DFT results

SrPb2SnTe4 (P2/m), on the lattice of CaPb2SnTe4
functional: WC
calculated band gap E_g: 0.52 eV